At the DFT-r2SCAN level, Ra₃As₂O₈ (R3̄m, No. 166) shows a volume of 17 Å³ per atom.
At the r²SCAN+rVV10 shifted to the HSE06 gap level, Cs2TaAt6 (I4/mmm) shows a calculated onset above band gap of 1.15 eV, an onset of direct absorption at 10 per μm of 2.36 eV, a direct absorption at 589 nm of 0.98 per μm and an efficiency of an ideal solar cell 0.5 μm thick by direct absorption of 9.6 %.